First-principles data

DFT-r2SCAN predicts that Mg2Au8Ge (space group #71) has a unscreened plasma energy of free electrons of 6.24 eV, a least unscreened plasma energy over polarisations of 5.69 eV, a plasmonic quality −ε1/ε2 at 633 nm of 0.93, a sunlight absorbed by an opaque piece of 26 %, a daylight through a 10 nm film of 26 % and a width of hyperbolic range of 0.00 eV.
DFT-r2SCAN predicts that YMnCuGe2 (space group #119) has a site moments (Y) of 0.03 μB, a site moments (Mn) of 3.52 μB, a site moments (Cu) of 0.03 μB and a site moments (Ge) of -0.05 μB.
r2SCAN+rVV10 with HSE06 band edges gives the Te self-interstitial (Te_i) in BiScTe3 (space group #160) (remark: further charges may be stable) a transition level above valence band (+2/+1) of 0.14 eV, a transition level below conduction band (+2/+1) of 1.15 eV, a transition level above valence band (+1/0) of 0.32 eV, a transition level below conduction band (+1/0) of 0.97 eV, a transition level above valence band (0/-2) of 0.61 eV and a transition level below conduction band (0/-2) of 0.67 eV.
r2SCAN+rVV10 gives K6MoBr12 (space group #148) an energy above hull of 143 meV/atom, a cohesive energy of 2.86 eV/atom and a density of 2.71 g/cm³.
DFT-r2SCAN predicts that MnPd5H4 (space group #65) has a volume of 10.0 Å³ per atom.
r2SCAN shifted to the HSE06 gap gives SrPuN2 (space group #166) a refractive index at 589 nm (across c) of 4.33 and a refractive index at 589 nm (along c) of 2.53.
DFT-r2SCAN gives BaMg5Zn2 (space group #71) a unscreened plasma energy of free electrons of 5.03 eV, a least unscreened plasma energy over polarisations of 4.51 eV, a lowest plasmon of 10.12 eV, a plasmonic quality −ε1/ε2 at 633 nm of 0.79, a sunlight absorbed by an opaque piece of 28 % and a daylight through a 10 nm film of 26 %.
DFT-r2SCAN predicts that the (001) surface of Ti3B2 (space group #127) (terminated by 2 Ti over TiB2 and, on the other side, terminated by TiB2 over 2 Ti) has a mean surface energy of 2.68 J/m² and a mean tensile surface stress averaged over directions of 3.1 N/m.
r2SCAN+rVV10 with HSE06 band edges predicts that a substitutional Si impurity at the Ga site (SiGa) in Cu2InGaTe2Se2 (space group #5) has a transition level above valence band (+1/0) of 0.97 eV and a transition level below conduction band (+1/0) of 0.01 eV.
r2SCAN+rVV10 gives MnGeON (space group #129) a field gradient Vzz (Mn) of 8.87 ×10²¹ V/m², a field gradient's asymmetry (Mn) of 0.00, a quadrupole coupling size (Mn) of 70.7 MHz, a highest NQR line (Mn) of 21.2 MHz, a field gradient Vzz (Ge) of -10.2 ×10²¹ V/m² and a field gradient's asymmetry (Ge) of 0.00.
r2SCAN+rVV10 gives PtTe2(0001) [P-3m1] covered by ZrMo2(111) [Fd-3m] a work of separation of 2.56 J/m², a shortest distance across of 2.63 Å and a contact potential of -1.53 eV.
DFT-r2SCAN predicts that ZrAsS (space group Immm) has a resistivity times mean free path along worst axis of 181 ×10⁻¹⁶ Ω m².
SevenNet-l3i5+D3(BJ) (machine-learned potential) predicts that Ba2HFCl2 (space group #115) has a lowest optical phonon at the zone centre (negative if imaginary) of 74.38 cm⁻¹.
PET-MAD-S 1.6 (machine-learned potential) gives orthorhombic ZrMo2O8 (+2% uniaxial strain along [001], other dimensions held) an energy relative to the unstrained cell of 2.231 meV/atom and a uniaxial stress, positive in tension of 1.815 GPa.
DFT-r2SCAN gives Cs2Sn(IO3)6 (space group #148) a r2SCAN gap without the coupling of 3.74 eV.
DFT-r2SCAN predicts that Y3CoAl3Sn2 (space group #189) has a field gradient Vzz (Al) of -2.46 ×10²¹ V/m², a field gradient's asymmetry (Al) of 0.19, a quadrupole coupling size (Al) of 8.72 MHz, a highest NQR line (Al) of 2.60 MHz, a field gradient Vzz (Sn) of -15.3 ×10²¹ V/m² and a field gradient's asymmetry (Sn) of 0.00.
HSE06 + spin-orbit coupling gives SrSn3Se4 (space group #6) a undoped conductivity over relaxation time (600 K) of 0.0013 ×10¹⁸ per Ω m s and a undoped conductivity over relaxation time (900 K) of 0.037 ×10¹⁸ per Ω m s.
r2SCAN shifted to the HSE06 gap gives NaIn3F6 (space group #225) a refractive index at long wavelengths of 1.80, an electronic permittivity of 3.26, a refractive index at 589 nm of 1.87, a Abbe number of 18, an onset of direct absorption at 1 per μm of 4.24 eV and a calculated onset above band gap of 0.18 eV.
DFT-HSE06 gives Ca2In2O5 (space group #62) a calculated band gap of 2.71 eV.
r2SCAN+rVV10 gives InTe (space group P-6m2) a shear modulus of 13 GPa and a Young's modulus of 34 GPa.
DFT-r2SCAN gives RhPTe (space group P21/c) a volume of 19.3 Å³ per atom.
DFT-r2SCAN predicts that AgCuZrSe3 (space group #11) has a r2SCAN gap without the coupling of 0.43 eV.
DFT-r2SCAN gives RaH2SiP4O14 (space group #2) a mean Bader basin volume (Ra) of 29.2 Å³, a mean Bader basin volume (H) of 1.3 Å³, a mean Bader basin volume (Si) of 2.4 Å³, a mean Bader basin volume (P) of 2.8 Å³ and a mean Bader basin volume (O) of 15.4 Å³.
DFT-r2SCAN predicts that CoPS (space group #61) has a mean on site force constant (Co) of 292 N/m, a mean on site force constant (P) of 254 N/m and a mean on site force constant (S) of 228 N/m.